r²SCAN gives Ni6Hg2Cd2Zn3Al2 in #65 a net magnetic moment per formula unit of 0.00 μB. r²SCAN predicts that Gd2Po2O7 in #227 (remark: the magnetic order is undecided) has a net magnetic moment per formula unit of 0.00 μB.